When YSbTe (Pnma, no. 62) is calculated with r2SCAN, the conventional cell volume (Z = 4) is 342.4 Å³.

We ran r2SCAN on CoPt5Fe2 (I4/mmm, no. 139) and found that its conventional cell volume is 227.7 Å³ and its number of atoms in the cell is 16.

When SrPbZrTiO6 (P4mm) is calculated with MACE-MPA-0 (machine-learned potential), the conventional cell volume (10 atoms) is 138.7 Å³.

When PdGa (Pm-3m, no. 221) is calculated with HSE06, the conventional cell volume is 29.31 Å³, the number of atoms in the cell is 2 and the volume per atom is 14.66 Å³.

We ran r2SCAN on BaLaGa3O7 (Cmm2, no. 35) and found that its conventional cell volume is 722.9 Å³ and its number of atoms in the cell is 48.

When KCu3S2 (C2/m, no. 12) is calculated with r2SCAN, the conventional cell volume (24 atoms) is 426.5 Å³ and the volume per atom is 17.77 Å³.

We ran r2SCAN+D3(BJ) on SrO (P6_3/mmc, no. 194) and found that its conventional cell volume (Z = 2) is 66.79 Å³.

We ran PBEsol on CdZn2Te3 (C2221) and found that its conventional cell volume (Z = 4) is 716.4 Å³.

When LiH (Fm-3m, no. 225) is calculated with PBE+D3(BJ), the conventional cell volume is 58.79 Å³, the number of atoms in the cell is 8 and the volume per atom is 7.349 Å³.

When Pb2HfTiSe6 (P-1, no. 2) is calculated with PBEsol, the conventional cell volume is 254.4 Å³ and the number of atoms in the cell is 10.

When SrCoSi (P4/nmm, no. 129) is calculated with r2SCAN+rVV10, the conventional cell volume is 134.9 Å³, the number of formula units Z is 2 and the volume per atom is 22.49 Å³.

When RbMg2Ta3O10 (P4/mmm, no. 123) is calculated with HSE06, the conventional cell volume is 226.7 Å³, the number of formula units Z is 1 and the volume per atom is 14.17 Å³.